| Compound | Symmetry | System | Method | Result |
|---|---|---|---|---|
| Ru-1212 (RuCu₂GdSr₂O₈) | No. 127 | - | r2SCAN | single-axis rms displacement u_rms (Sr, 298 K) 0.088 angstrom; single-axis rms displacement u_rms (Gd, 298 K) 0.066 angstrom; single-axis rms displacement u_rms (Cu, 298 K) 0.066 angstrom; single-axis rms displacement u_rms (Ru, 298 K) 0.055 angstrom; single-axis rms displacement u_rms (O, 298 K) 0.089 angstrom |
| AuScBa₂S₆ | No. 225 | - | r2SCAN | calculated band gap 0.00 eV |
| LuOI | No. 129 | - | r²SCAN+rVV10 | calculated Eg^dir 4.01 eV; calculated Eg (with SOC) 3.42 eV |
| Ga₂Al₂S₅Se | No. 5 | +1.5% biaxial strain in the (001) plane | HSE06 | atomic volume 18.5 A^3/atom |
| (001)-oriented FeTaGe surface | No. 62 | terminated by Fe over Ge | r2SCAN | directionally averaged tensile surface stress 2.7 N/m |
| HgCd₃S₃Te | No. 7 | - | Stillinger-Weber (force field) | arithmetic mean of the Voigt and Reuss shear moduli 30.57 GPa; Young's modulus E in the Hill approximation 77.81 GPa; maximum zone-centre phonon frequency ω_max of the modelled cell 367.6 cm⁻¹; alloy formation enthalpy from the Pmn21 parent compounds Hg₄S₃Te and Cd₄S₃Te 0.145 meV atom⁻¹; Poisson's ratio (Voigt–Reuss–Hill average) 0.273; polycrystalline longitudinal elastic wave velocity vl 4.082 km/s |
| MgAg2Au2 | C2/m | - | r2SCAN | average Bader volume of Mg 5.8 Å3; average Bader volume of Ag 18.2 Å3; average Bader volume of Au 22.3 Å3 |
| CaIrMnSi2 | I-4m2 | - | r2SCAN | lowest zone-center optical phonon frequency (negative if imaginary) 161.8 cm⁻¹ |
| Bi2AsS2 | C2/m | (010) surface, 6.1 Å film | HSE06 | calculated band gap 1.03 eV |
| V₃MoTi₄C₄ | No. 160 | - | r2SCAN | D_calc 5.558 g/cc; average nearest-neighbor distance 2.046 angstrom; lattice parameter a 5.948 angstrom; length of lattice vector c 14.28 angstrom; mean Mo-site bond distance (CN = 3) 2.154 angstrom |
| 2H delafossite AlCuO₂ | - | +2% biaxial strain in the (11-20) plane | PBEsol+DMFT | max. long-lived d moment (PM state) 0.002 Bohr magnetons; maximum instantaneous local moment of a d shell 0.351 Bohr magnetons |
| PaHIBr | No. 160 | - | r²SCAN+rVV10 | magnetization M 0.50 μB/atom |